Simulation summary

compound & space group & theory & birefringence Δn & refr. index \\
\hline
trigonal BiCsPbS3 & P3m1 & r2SCAN, of the electrons alone, at long wavelengths & 0.580 & 2.872 \\
orthorhombic AgS2Sc & C2221 & r2SCAN, of the electrons alone, at long wavelengths & 0.162 & 2.838 \\
rhombohedral O8PbSe2Tl2 & R-3m & r2SCAN, of the electrons alone, at long wavelengths & 0.004 & 2.000 \\
orthorhombic H2P2Pt & Pbca & r2SCAN, of the electrons alone, at long wavelengths & 0.251 & 3.092 \\